formula & symmetry & case & functional & defect magnetic moment μ in the q = +2 state [μ_B] & defect magnetic moment μ in the q = +1 state [μ_B] & defect magnetic moment μ in the q = 0 state [μ_B] & defect magnetic moment μ in the q = -1 state [μ_B] & defect magnetic moment μ in the q = -2 state [μ_B] \\
\hline
hafnium oxide (HfO2) & No. 29 & pair made of an Al-on-Hf substitution and a Ta-on-Hf substitution & HSE & 2 & 1 & 0 & 1 & 2 \\